Simulation summary

With r²SCAN+rVV10, we obtain for I41/amd ZrSiO4(100) on P-3m1 La2O3(0001) a work of separation W_sep of 1.85 J m⁻², a minimum atom–atom distance between film and substrate of 2.01 angstrom and an interfacial dipole of 1.62 eV.
With r²SCAN+rVV10, we obtain for I-42d AgGaS2(110) on I-42d AgAlS2(110), fit 3 an ideal work of separation of 0.69 J m⁻², a d_min across the interface of 2.27 angstrom and an interfacial dipole of -0.07 eV.
Calculations on SrO(100) [Fm-3m] with a NaBr(100) [Fm-3m] overlayer with r²SCAN+rVV10 yield a work of separation W_sep of 0.306 J m⁻², a minimum atom–atom distance between film and substrate of 2.37 angstrom and an interfacial dipole of 0.676 eV.
Calculations on TlInTe₂(110) [I4/mcm] with a PtS(100) [P4₂/mmc] overlayer with r²SCAN+rVV10 yield a work of separation W_sep of 0.92 J m⁻², a minimum atom–atom distance between film and substrate of 2.63 angstrom and an interfacial dipole of 1.23 eV.
Calculations on AlInP₂(001) [P-4m2] [zincblende (100)] with a BaS(100) [Fm-3m] overlayer with r²SCAN+rVV10 yield a work of separation W_sep of 0.665 J m⁻², a minimum atom–atom distance between film and substrate of 2.55 angstrom and an interfacial dipole of -1.32 eV.
With r²SCAN+rVV10, we obtain for CsO(010) [Immm] with a BaMg₂Bi₂(0001) [P-3m1] overlayer, coincidence cell 2 a work of separation W_sep of 0.790 J m⁻², a minimum atom–atom distance between film and substrate of 1.99 angstrom and an interfacial dipole of 2.26 eV.
With r²SCAN+rVV10, we obtain for KrF₂(101) [I4/mmm] with a V₂MoO₈(010) [Cmm2] overlayer a work of separation W_sep of 0.60 J m⁻², a minimum atom–atom distance between film and substrate of 1.79 angstrom and an interfacial dipole of -0.94 eV.
With r²SCAN+rVV10, we obtain for Pnma CaZrO3(010) on P4/nmm LaSF(001) a work of separation W_sep of 1.26 J m⁻², a minimum atom–atom distance between film and substrate of 2.41 angstrom and an interfacial dipole of -1.39 eV.
With r²SCAN+rVV10, we obtain for SiGe(110) [F-43m] with a Rb₂HgO₂(001) [I4/mmm] overlayer a work of separation W_sep of 0.269 J m⁻², a minimum atom–atom distance between film and substrate of 3.51 angstrom and an interfacial dipole of -2.32 eV.
Calculations on TaN(100) [Fm-3m] with a Mo₂B(101) [I4/mcm] overlayer with r²SCAN+rVV10 yield a work of separation W_sep of 3.69 J m⁻², a minimum atom–atom distance between film and substrate of 2.06 angstrom and a contact potential difference Φ(Mo₂B) − Φ(TaN) of 1.07 eV.
With r²SCAN+rVV10, we obtain for LiF(100) [Fm-3m] with a SrTiN₂(001) [P4/nmm] overlayer a work of separation W_sep of 0.566 J m⁻², a minimum atom–atom distance between film and substrate of 2.10 angstrom and an interfacial dipole of -0.473 eV.
Calculations on In(101) on a LaAlO₃(11−20) substrate with r²SCAN+rVV10 (remark: this method failed a lab check: a work of adhesion's change between two substrates) yield a work of separation W_sep of 0.670 J m⁻², an interfacial work of adhesion (bounded above by 2γ of the metal) of 0.674 J m⁻² and an equilibrium contact angle of 72.3 deg.
Calculations on HfS₂(0001) [P-3m1] with a Ba₂ZnN₂(101) [I4/mmm] overlayer with r²SCAN+rVV10 yield a work of separation W_sep of 0.719 J m⁻², a minimum atom–atom distance between film and substrate of 3.20 angstrom and an interfacial dipole of -3.77 eV.
Calculations on BaO₂(001) [I4/mmm] with a BeS(110) [F-43m] overlayer with r²SCAN+rVV10 yield a work of separation W_sep of 0.447 J m⁻², a minimum atom–atom distance between film and substrate of 1.59 angstrom and an interfacial dipole of 1.18 eV.
With r²SCAN+rVV10, we obtain for Pt₂Si₃(0001) [P6₃/mmc] with a NiGe(101) [Pnma] overlayer a work of separation W_sep of 2.75 J m⁻², a minimum atom–atom distance between film and substrate of 2.23 angstrom and a contact potential difference Φ(NiGe) − Φ(Pt₂Si₃) of 0.37 eV.
With r²SCAN+rVV10, we obtain for P63/mmc MoS2(0001) on P-3m1 HfSe2(0001), fit 2 a work of separation W_sep of 0.277 J m⁻², a minimum atom–atom distance between film and substrate of 3.42 angstrom and an interfacial dipole of 0.0202 eV.